DFT results

Within r2SCAN+rVV10, the (101) surface of LiSiBO4 [I-4] (remark: may be polar) is found to have a γ_surf of 1.41 J/m².
Within r2SCAN meta-GGA, a (001)-oriented surface of La3Ge2Cl [C2/m, monoclinic] is found to have a γ_surf of 0.77 J/m².
A (102)-oriented surface of HfW7 [P4/mmm, tetragonal] was studied in r2SCAN meta-GGA, where its γ_surf equals 3.54 J/m².
Within r2SCAN meta-GGA, a (110)-oriented surface of Mg2BN2Br [C2/c, monoclinic] is found to have a γ_surf of 0.67 J/m².
Experiment gives CdO (Fm-3m) a mean surface energy of 0.5 J/m² (rough surface enthalpy from heat of dissolution of powder, heat of solution calorimetry). Within HSE06 hybrid DFT, a (111)-oriented surface of cadmium(II) oxide [Pm-3n, cubic] (3.6 Å thick film) is found to have a γ_surf of 0.54 J/m².
The (110) surface of LaTaO4 [C2/c] (ending in LaO over O) was studied in r2SCAN meta-GGA, where its γ_surf equals 1.06 J/m².
The (211) surface of B2 CoAl [Pm-3m] was studied in r2SCAN meta-GGA, where its γ_surf equals 2.72 J/m².
Within PET-MAD-S 1.6 (machine-learned potential), a (100)-oriented surface of TiAl6 [C2/m, monoclinic] (9.5 Å thick film) is found to have a γ_surf of 1.10 J/m².